Simulation summary

Calculations on orthorhombic SrCrO₄ (strontium chromate) (Cmcm) with r2SCAN meta-GGA yield a hole effective mass along the a axis of 2.6 m₀, a hole mass along the b-axis of 4.3 m₀ and a c-axis hole mass m_h,c of 9.3 m₀.

Calculations on monoclinic KNiTc₂O₈ (C2/m) with HSE06 hybrid DFT yield a calculated E_gap of 0.00 eV.

With HSE06 hybrid DFT, we obtain for trigonal CsTlWCl₆ (P312) a max abs(m) in W atomic spheres of 1.23 μ_B.

Calculations on BiF3 (Cmcm) with r2SCAN meta-GGA yield an EFG V_zz (Bi) of -7.84 ×10²¹ V/m², a quadrupole asymmetry parameter for bismuth of 0.53, a size of the Bi NMR quadrupolar coupling C_Q of 80.0 MHz and a highest nuclear quadrupole resonance frequency of bismuth of 13.0 MHz.

Calculations on rhombohedral In₃Te₄ (R3̄m) with optB88-vdW yield an ionisation energy of a free-standing layer of 5.27 eV, a vacuum level offset ΔE_vac between the two sides of an isolated layer of 0.00 eV, a calculated band gap shift of the free-standing single layer relative to the bulk of 0.00 eV, a net magnetic moment per unit area of a freestanding monolayer of 0 μB per nm² and an exfoliation energy of 22.0 meV/Å².

With r2SCAN meta-GGA, we obtain for orthorhombic KNb₅O₁₃ (Pbcm) a number of 3p electrons per potassium atom in filled states of 6.0, an occupied K 3p band centre relative to the VBM of -11.04 eV, a number of 4d electrons per niobium atom in filled states of 2.5, an occupied Nb 4d band centre relative to the VBM of -3.56 eV, a number of 2p electrons per oxygen atom in filled states of 4.8 and an occupied O 2p band centre relative to the VBM of -2.22 eV.

Calculations on orthorhombic Ge₅SiC₄ (Imm2) (external pressure of 3 GPa) with GFN1-xTB (tight binding) yield a calculated E_gap of 0.00 eV.

With r2SCAN meta-GGA, we obtain for rhombohedral K₃In₃RuO₈ (R3̄m) a mean atomic volume of 15.0 Å^3/atom.

With r2SCAN meta-GGA, we obtain for tetragonal NbFe₉Al₂ (P4/mmm) a color coordinate L* of 83, a redness (a*) of 1, a b* (CIELAB color) of 4 and a C* (CIELAB color) of 5.

Calculations on triclinic Sr₂CoCmO₆ (P1̄) with r2SCAN+U (remark: One compound that might be among its lowest competing phases, Co3Cm4O10 (structure by analogy, space group P2_1/c, with 68 atoms in its primitive cell), went uncalculated, so the energy above the hull may be too low) yield a convex hull distance ΔE_hull of 38 meV atom⁻¹.

Calculations on trigonal NbPt₃S₃Se₅ (P3m1) with rVV10+SOC yield a density of states within about 0.4 eV of the Fermi energy of 0.356 states/eV per atom.

Calculations on monoclinic Li₂NiRh₂O₆ (C2/m) with r2SCAN+U yield a Fermi-level density of states of 0.29 per eV per atom.

With r2SCAN meta-GGA, we obtain for ZrNi5P2 (Immm) an imaginary dielectric function ε_2 (interband only) at 0.5 eV of 88, an imaginary dielectric function ε_2 (interband only) at 0.75 eV of 40, an imaginary dielectric function ε_2 (interband only) at 1 eV of 28, an imaginary dielectric function ε_2 (interband only) at 1.25 eV of 24, an imaginary dielectric function ε_2 (interband only) at 1.5 eV of 23 and an imaginary dielectric function ε_2 (interband only) at 2 eV of 17.

With r2SCAN shifted to the HSE06 gap, we obtain for trigonal FrTaTeO₆ (P312) a RI (long-wavelength limit) of 1.80, a high-frequency dielectric constant of 3.23, an index of refraction at 589 nm of 1.83, an optical birefringence (λ → ∞) of 0.090, a birefringence value (Δn) at λ = 589 nm of 0.102 and an Abbe value of 34.

With r2SCAN meta-GGA, we obtain for tetragonal Er₂Ni₂Sn (P4/mbm) a hyperbolic window width of 0.00 eV and a mean imaginary dielectric constant ε₂ due to interband transitions at wavelengths of 800 to 2500 nm of 38.

Calculations on monoclinic TlCeAlSe₄ (P2₁/m) with r2SCAN+rVV10 yield a convex hull distance ΔE_hull of 87 meV atom⁻¹, a cohesive energy of the solid of 4.27 eV atom⁻¹, a crystallographic density D_x of 5.94 g cm⁻³ and a DFT+SOC formation energy of -1.214 eV atom⁻¹.

Calculations on orthorhombic Au₂Ag₃NiIn₂ (Amm2) with DFT (PBEsol) yield a formation energy from the elements of -0.07 eV atom⁻¹.

With r2SCAN meta-GGA, we obtain for cubic RhIrZnGe (F4̄3m) a ⟨q_Bader⟩(Rh) of -0.37 e, a ⟨q_Bader⟩(Ir) of -0.82 e, a ⟨q_Bader⟩(Zn) of 0.61 e and a ⟨q_Bader⟩(Ge) of 0.58 e.

With r2SCAN+rVV10, we obtain for monoclinic MgAl₂Se₄ (P2) a crystallographic density D_x of 4.00 g cm⁻³ and a cohesive energy of the solid of 3.91 eV atom⁻¹.

Calculations on cubic Cs₂NaNF₆ (Fm3̄m) with DFT-LDA yield a formation energy from the elements of -1.81 eV atom⁻¹.

Calculations on the orthorhombic PrNiGe₂(010) surface (Cmcm) (outermost layer Ge, subsurface Pr) with r2SCAN meta-GGA yield a direction-averaged surface stress (tensile positive) of 0.4 N/m.

With HSE06 with spin–orbit coupling, we obtain for holes in SrCaAgBi (F-43m) a Seebeck coefficient S at T = 900 K and doping concentration 1e+18 cm⁻³ of -32 uV/K, a Seebeck coefficient S at T = 900 K and doping concentration 1e+19 cm⁻³ of -24 uV/K, a Seebeck coefficient S at T = 900 K and doping concentration 1e+20 cm⁻³ of 46 uV/K and a Seebeck coefficient S at T = 900 K and doping concentration 1e+21 cm⁻³ of 89 uV/K.

With r2SCAN+U, we obtain for orthorhombic CrVO₄ (chromium orthovanadate) (Imma) an electron effective mass along a of 1.2 m₀, an electron mass parallel to the c-axis of 1.3 m₀ and a m_e*[010] of 24 m₀.

With r2SCAN+U+rVV10, we obtain for Tl2VBr2Cl4 (Immm) an electron effective mass for density of states calculations of 3.6 m₀, an effective density of states in the conduction band at 300 K of 1.7e+20 per cm³, an E(next same-spin CB) − E(lowest CB) of 0.00 eV, a hole mass of 1.3 m₀, a hole density-of-states effective mass of 2.0 m₀ and an effective density of states in the valence band at 300 K of 7.1e+19 per cm³.

Calculations on monoclinic Sr₂MnTaO₆ (C2/m) with r2SCAN+U yield a saturation magnetic polarisation J_s of 0.00 T and an energetic preference for ferromagnetism over the lowest-lying alternative ordering of -7 meV per magnetic atom.

Calculations on monoclinic CsCu₂NiBr₈ (C2/m) with r2SCAN+U+rVV10 yield a mean atomic volume of 30.7 Å^3/atom.

With DFT (PBEsol), we obtain for Y2ScCu (P4mm) a resistivity ρ at 300 K of 75.1 μΩ cm.

Calculations on hexagonal YRhP (P6̄2m) with DFT (PBEsol) yield a calculated E_gap of 0.00 eV.

Calculations on hexagonal Zr₄GaC₂As (P6̄m2) with r2SCAN meta-GGA yield a ⟨V_Bader⟩(Zr) of 13.5 Å³, a ⟨V_Bader⟩(Ga) of 25.9 Å³, a ⟨V_Bader⟩(C) of 15.3 Å³ and a ⟨V_Bader⟩(As) of 23.4 Å³.

With r2SCAN meta-GGA, we obtain for V6Rh5Pd (Pm) a shortest V–V bond length of 2.47 Å, a V–Rh nearest-neighbor distance of 2.56 Å and a V–Pd nearest-neighbor distance of 2.63 Å.

With r2SCAN meta-GGA, we obtain for the tetragonal Nb₂Co(101) surface (I4/mcm) (spin-restricted) a γ_surf of 2.73 J/m2.

Calculations on bilayer Nb3SBr7 with r2SCAN+rVV10 yield a work of adhesion (W_ad) of 0.255 J/m2, an interlayer shear force constant per unit area of 13.8 GPa/nm and a van der Waals gap (nucleus to nucleus) of 2.94 Å.